{"formula": "Bi1 O6 Sc1 Te1", "sg": "P-31c", "xc": "r2SCAN shifted to the HSE06 gap", "direct optical absorption onset E_onset at 1 μm⁻¹ [eV]": 3.69, "calculated onset–gap separation (E_onset − E_gap) [eV]": 0.22, "direct optical absorption onset E_onset at 10 μm⁻¹ [eV]": 4.30, "absorption coefficient at 589 nm from direct transitions [per μm]": 0.00, "ideal PCE at 0.5 μm absorber thickness (direct transitions only) [%]": 0.8}
{"formula": "Mo2 O8 Pb1 Tl2", "sg": "R-3m", "xc": "r2SCAN shifted to the HSE06 gap", "direct optical absorption onset E_onset at 1 μm⁻¹ [eV]": 4.36, "calculated onset–gap separation (E_onset − E_gap) [eV]": 0.03, "direct optical absorption onset E_onset at 10 μm⁻¹ [eV]": 4.42, "absorption coefficient at 589 nm from direct transitions [per μm]": 0.00, "ideal PCE at 0.5 μm absorber thickness (direct transitions only) [%]": 0.0}
{"formula": "Ca5 Mn1 Se6", "sg": "C2/m", "xc": "r2SCAN+rVV10 shifted to the HSE06 gap", "direct optical absorption onset E_onset at 1 μm⁻¹ [eV]": 3.70, "calculated onset–gap separation (E_onset − E_gap) [eV]": 0.73, "direct optical absorption onset E_onset at 10 μm⁻¹ [eV]": 4.23, "absorption coefficient at 589 nm from direct transitions [per μm]": 0.00, "ideal PCE at 0.5 μm absorber thickness (direct transitions only) [%]": 1.0}
{"formula": "rutile TiO2", "sg": "P42/mnm", "xc": "r2SCAN shifted to the HSE06 gap", "direct optical absorption onset E_onset at 1 μm⁻¹ [eV]": 3.89, "calculated onset–gap separation (E_onset − E_gap) [eV]": 0.50, "direct optical absorption onset E_onset at 10 μm⁻¹ [eV]": 4.17, "absorption coefficient at 589 nm from direct transitions [per μm]": 0.00, "ideal PCE at 0.5 μm absorber thickness (direct transitions only) [%]": 0.3}
{"formula": "MgV2Te2O10", "sg": "P-1", "xc": "r2SCAN shifted to the HSE06 gap", "direct optical absorption onset E_onset at 1 μm⁻¹ [eV]": 3.35, "calculated onset–gap separation (E_onset − E_gap) [eV]": 0.19, "direct optical absorption onset E_onset at 10 μm⁻¹ [eV]": 3.55, "absorption coefficient at 589 nm from direct transitions [per μm]": 0.00, "ideal PCE at 0.5 μm absorber thickness (direct transitions only) [%]": 1.9}
{"formula": "C2 Sr1", "sg": "C2/m", "xc": "r2SCAN shifted to the HSE06 gap", "direct optical absorption onset E_onset at 1 μm⁻¹ [eV]": 4.22, "calculated onset–gap separation (E_onset − E_gap) [eV]": 0.50, "direct optical absorption onset E_onset at 10 μm⁻¹ [eV]": 4.76, "absorption coefficient at 589 nm from direct transitions [per μm]": 0.00, "ideal PCE at 0.5 μm absorber thickness (direct transitions only) [%]": 0.0}
{"formula": "Br6 Ge1 K1 Np1", "sg": "P-31c", "xc": "r2SCAN+rVV10 shifted to the HSE06 gap", "direct optical absorption onset E_onset at 1 μm⁻¹ [eV]": 4.62, "calculated onset–gap separation (E_onset − E_gap) [eV]": 0.86, "direct optical absorption onset E_onset at 10 μm⁻¹ [eV]": 5.00, "absorption coefficient at 589 nm from direct transitions [per μm]": 0.00, "ideal PCE at 0.5 μm absorber thickness (direct transitions only) [%]": 0.0}
{"formula": "Cl2 Cr1 Cs2 I2", "sg": "Cmce", "xc": "r2SCAN+U+rVV10 shifted to the HSE06 gap", "direct optical absorption onset E_onset at 1 μm⁻¹ [eV]": 3.33, "calculated onset–gap separation (E_onset − E_gap) [eV]": 0.00, "direct optical absorption onset E_onset at 10 μm⁻¹ [eV]": 3.38, "absorption coefficient at 589 nm from direct transitions [per μm]": 0.00, "ideal PCE at 0.5 μm absorber thickness (direct transitions only) [%]": 2.1}
{"formula": "CoF2·2H2O", "sg": "P-1", "xc": "r2SCAN+U+rVV10 shifted to the HSE06 gap", "direct optical absorption onset E_onset at 1 μm⁻¹ [eV]": 5.26, "calculated onset–gap separation (E_onset − E_gap) [eV]": 0.16, "direct optical absorption onset E_onset at 10 μm⁻¹ [eV]": 7.37, "absorption coefficient at 589 nm from direct transitions [per μm]": 0.00, "ideal PCE at 0.5 μm absorber thickness (direct transitions only) [%]": 0.0}
{"formula": "Ho2 O2 S1", "sg": "P-3m1", "xc": "r2SCAN shifted to the HSE06 gap", "remark": "4f levels left out", "direct optical absorption onset E_onset at 1 μm⁻¹ [eV]": 4.79, "calculated onset–gap separation (E_onset − E_gap) [eV]": 0.67, "direct optical absorption onset E_onset at 10 μm⁻¹ [eV]": 5.56, "absorption coefficient at 589 nm from direct transitions [per μm]": 0.00, "ideal PCE at 0.5 μm absorber thickness (direct transitions only) [%]": 0.0}
{"formula": "Cl2 H1 N3 Sr6", "sg": "P-3m1", "xc": "r2SCAN shifted to the HSE06 gap", "direct optical absorption onset E_onset at 1 μm⁻¹ [eV]": 2.93, "calculated onset–gap separation (E_onset − E_gap) [eV]": 0.03, "direct optical absorption onset E_onset at 10 μm⁻¹ [eV]": 3.45, "absorption coefficient at 589 nm from direct transitions [per μm]": 0.00, "ideal PCE at 0.5 μm absorber thickness (direct transitions only) [%]": 5.5}
{"formula": "Ca1 Cl2 Eu1 H2 O2", "sg": "P3m1", "xc": "r2SCAN shifted to the HSE06 gap", "direct optical absorption onset E_onset at 1 μm⁻¹ [eV]": 3.32, "calculated onset–gap separation (E_onset − E_gap) [eV]": 0.64, "direct optical absorption onset E_onset at 10 μm⁻¹ [eV]": 3.46, "absorption coefficient at 589 nm from direct transitions [per μm]": 0.00, "ideal PCE at 0.5 μm absorber thickness (direct transitions only) [%]": 2.1}
{"formula": "C15H24CrN3", "sg": "R3", "xc": "r2SCAN+rVV10 shifted to the HSE06 gap", "direct optical absorption onset E_onset at 1 μm⁻¹ [eV]": 5.20, "calculated onset–gap separation (E_onset − E_gap) [eV]": 0.49, "direct optical absorption onset E_onset at 10 μm⁻¹ [eV]": 5.23, "absorption coefficient at 589 nm from direct transitions [per μm]": 0.00, "ideal PCE at 0.5 μm absorber thickness (direct transitions only) [%]": 0.0}
{"formula": "B2 Ho2 Na2 O10 Te1", "sg": "P21/c", "xc": "r2SCAN shifted to the HSE06 gap", "remark": "4f levels left out", "direct optical absorption onset E_onset at 1 μm⁻¹ [eV]": 5.50, "calculated onset–gap separation (E_onset − E_gap) [eV]": 0.47, "direct optical absorption onset E_onset at 10 μm⁻¹ [eV]": 5.92, "absorption coefficient at 589 nm from direct transitions [per μm]": 0.00, "ideal PCE at 0.5 μm absorber thickness (direct transitions only) [%]": 0.0}
{"formula": "Na2InSbCl6", "sg": "R3", "xc": "r2SCAN shifted to the HSE06 gap + spin-orbit coupling", "direct optical absorption onset E_onset at 1 μm⁻¹ [eV]": 3.23, "calculated onset–gap separation (E_onset − E_gap) [eV]": 0.04, "direct optical absorption onset E_onset at 10 μm⁻¹ [eV]": 3.48, "absorption coefficient at 589 nm from direct transitions [per μm]": 0.00, "ideal PCE at 0.5 μm absorber thickness (direct transitions only) [%]": 2.6}
{"formula": "NpB2O6", "sg": "C2", "xc": "r2SCAN+rVV10 shifted to the HSE06 gap", "direct optical absorption onset E_onset at 1 μm⁻¹ [eV]": 5.05, "calculated onset–gap separation (E_onset − E_gap) [eV]": 1.41, "direct optical absorption onset E_onset at 10 μm⁻¹ [eV]": 5.27, "absorption coefficient at 589 nm from direct transitions [per μm]": 0.00, "ideal PCE at 0.5 μm absorber thickness (direct transitions only) [%]": 0.0}
{"formula": "Au1 Na2 O2 Rb1", "sg": "Pnnm", "xc": "r2SCAN shifted to the HSE06 gap", "direct optical absorption onset E_onset at 1 μm⁻¹ [eV]": 3.67, "calculated onset–gap separation (E_onset − E_gap) [eV]": 0.21, "direct optical absorption onset E_onset at 10 μm⁻¹ [eV]": 4.04, "absorption coefficient at 589 nm from direct transitions [per μm]": 0.00, "ideal PCE at 0.5 μm absorber thickness (direct transitions only) [%]": 0.8}
{"formula": "Fe1 Ge2 Li1 O6", "sg": "C2/c", "xc": "r2SCAN+U shifted to the HSE06 gap", "direct optical absorption onset E_onset at 1 μm⁻¹ [eV]": 4.22, "calculated onset–gap separation (E_onset − E_gap) [eV]": 0.04, "direct optical absorption onset E_onset at 10 μm⁻¹ [eV]": 4.70, "absorption coefficient at 589 nm from direct transitions [per μm]": 0.00, "ideal PCE at 0.5 μm absorber thickness (direct transitions only) [%]": 0.0}
{"formula": "MgAl2TeSe3", "sg": "P1", "xc": "r2SCAN+rVV10 shifted to the HSE06 gap", "direct optical absorption onset E_onset at 1 μm⁻¹ [eV]": 3.54, "calculated onset–gap separation (E_onset − E_gap) [eV]": 0.38, "direct optical absorption onset E_onset at 10 μm⁻¹ [eV]": 4.05, "absorption coefficient at 589 nm from direct transitions [per μm]": 0.00, "ideal PCE at 0.5 μm absorber thickness (direct transitions only) [%]": 1.3}
{"formula": "Ba2 O7 P1 V1", "sg": "Cm", "xc": "r2SCAN shifted to the HSE06 gap", "direct optical absorption onset E_onset at 1 μm⁻¹ [eV]": 5.06, "calculated onset–gap separation (E_onset − E_gap) [eV]": 0.13, "direct optical absorption onset E_onset at 10 μm⁻¹ [eV]": 5.34, "absorption coefficient at 589 nm from direct transitions [per μm]": 0.00, "ideal PCE at 0.5 μm absorber thickness (direct transitions only) [%]": 0.0}
{"formula": "C9H13ClN2O5", "sg": "P-1", "xc": "r2SCAN+rVV10 shifted to the HSE06 gap", "direct optical absorption onset E_onset at 1 μm⁻¹ [eV]": 4.12, "calculated onset–gap separation (E_onset − E_gap) [eV]": 0.06, "direct optical absorption onset E_onset at 10 μm⁻¹ [eV]": 4.29, "absorption coefficient at 589 nm from direct transitions [per μm]": 0.00, "ideal PCE at 0.5 μm absorber thickness (direct transitions only) [%]": 0.0}
{"formula": "C5H9Al3FN2O12P3", "sg": "P-1", "xc": "r2SCAN+rVV10 shifted to the HSE06 gap", "direct optical absorption onset E_onset at 1 μm⁻¹ [eV]": 6.04, "calculated onset–gap separation (E_onset − E_gap) [eV]": 0.20, "direct optical absorption onset E_onset at 10 μm⁻¹ [eV]": 6.08, "absorption coefficient at 589 nm from direct transitions [per μm]": 0.00, "ideal PCE at 0.5 μm absorber thickness (direct transitions only) [%]": 0.0}
{"formula": "F4 Rb1 Sc1", "sg": "Cmcm", "xc": "r2SCAN shifted to the HSE06 gap", "direct optical absorption onset E_onset at 1 μm⁻¹ [eV]": 8.95, "calculated onset–gap separation (E_onset − E_gap) [eV]": 0.27, "direct optical absorption onset E_onset at 10 μm⁻¹ [eV]": 9.21, "absorption coefficient at 589 nm from direct transitions [per μm]": 0.00, "ideal PCE at 0.5 μm absorber thickness (direct transitions only) [%]": 0.0}
{"formula": "Fe3 H6 O14 P1 Pb1 S1", "sg": "R3m", "xc": "r2SCAN+U shifted to the HSE06 gap", "direct optical absorption onset E_onset at 1 μm⁻¹ [eV]": 3.77, "calculated onset–gap separation (E_onset − E_gap) [eV]": 0.03, "direct optical absorption onset E_onset at 10 μm⁻¹ [eV]": 4.00, "absorption coefficient at 589 nm from direct transitions [per μm]": 0.00, "ideal PCE at 0.5 μm absorber thickness (direct transitions only) [%]": 0.4}
{"formula": "Cl1 N1 Sr2", "sg": "R-3m", "xc": "r2SCAN shifted to the HSE06 gap", "direct optical absorption onset E_onset at 1 μm⁻¹ [eV]": 2.94, "calculated onset–gap separation (E_onset − E_gap) [eV]": 0.02, "direct optical absorption onset E_onset at 10 μm⁻¹ [eV]": 3.68, "absorption coefficient at 589 nm from direct transitions [per μm]": 0.00, "ideal PCE at 0.5 μm absorber thickness (direct transitions only) [%]": 5.2}
{"formula": "C12H10N10Zn", "sg": "P-1", "xc": "r2SCAN+rVV10 shifted to the HSE06 gap", "direct optical absorption onset E_onset at 1 μm⁻¹ [eV]": 4.41, "calculated onset–gap separation (E_onset − E_gap) [eV]": 0.09, "direct optical absorption onset E_onset at 10 μm⁻¹ [eV]": 4.75, "absorption coefficient at 589 nm from direct transitions [per μm]": 0.00, "ideal PCE at 0.5 μm absorber thickness (direct transitions only) [%]": 0.0}
{"formula": "Mg1 Mn2 O8", "sg": "P-3m1", "xc": "r2SCAN+rVV10 shifted to the HSE06 gap", "direct optical absorption onset E_onset at 1 μm⁻¹ [eV]": 2.86, "calculated onset–gap separation (E_onset − E_gap) [eV]": 0.12, "direct optical absorption onset E_onset at 10 μm⁻¹ [eV]": 2.90, "absorption coefficient at 589 nm from direct transitions [per μm]": 0.00, "ideal PCE at 0.5 μm absorber thickness (direct transitions only) [%]": 6.1}
{"formula": "Br1 Cl3 I2 Rb6", "sg": "C2/m", "xc": "r2SCAN+rVV10 shifted to the HSE06 gap", "direct optical absorption onset E_onset at 1 μm⁻¹ [eV]": 5.08, "calculated onset–gap separation (E_onset − E_gap) [eV]": 0.15, "direct optical absorption onset E_onset at 10 μm⁻¹ [eV]": 6.19, "absorption coefficient at 589 nm from direct transitions [per μm]": 0.00, "ideal PCE at 0.5 μm absorber thickness (direct transitions only) [%]": 0.0}
{"formula": "Cl3 F3 Mn2 Na2", "sg": "R32", "xc": "r2SCAN+U shifted to the HSE06 gap", "direct optical absorption onset E_onset at 1 μm⁻¹ [eV]": 5.85, "calculated onset–gap separation (E_onset − E_gap) [eV]": 0.65, "direct optical absorption onset E_onset at 10 μm⁻¹ [eV]": 5.97, "absorption coefficient at 589 nm from direct transitions [per μm]": 0.00, "ideal PCE at 0.5 μm absorber thickness (direct transitions only) [%]": 0.0}
{"formula": "CaFe2O4-type BaHo2O4", "xc": "r2SCAN shifted to the HSE06 gap", "remark": "4f levels left out", "direct optical absorption onset E_onset at 1 μm⁻¹ [eV]": 5.39, "calculated onset–gap separation (E_onset − E_gap) [eV]": 0.62, "direct optical absorption onset E_onset at 10 μm⁻¹ [eV]": 6.54, "absorption coefficient at 589 nm from direct transitions [per μm]": 0.00, "ideal PCE at 0.5 μm absorber thickness (direct transitions only) [%]": 0.0}
{"formula": "Ce1 Hf1 O6 Sr2", "sg": "P21/c", "xc": "r2SCAN shifted to the HSE06 gap", "direct optical absorption onset E_onset at 1 μm⁻¹ [eV]": 4.60, "calculated onset–gap separation (E_onset − E_gap) [eV]": 0.28, "direct optical absorption onset E_onset at 10 μm⁻¹ [eV]": 4.67, "absorption coefficient at 589 nm from direct transitions [per μm]": 0.00, "ideal PCE at 0.5 μm absorber thickness (direct transitions only) [%]": 0.0}
{"formula": "Tb(IO3)3", "sg": "P21/c", "xc": "r2SCAN shifted to the HSE06 gap", "remark": "4f levels left out", "direct optical absorption onset E_onset at 1 μm⁻¹ [eV]": 5.09, "calculated onset–gap separation (E_onset − E_gap) [eV]": 0.08, "direct optical absorption onset E_onset at 10 μm⁻¹ [eV]": 5.22, "absorption coefficient at 589 nm from direct transitions [per μm]": 0.00, "ideal PCE at 0.5 μm absorber thickness (direct transitions only) [%]": 0.0}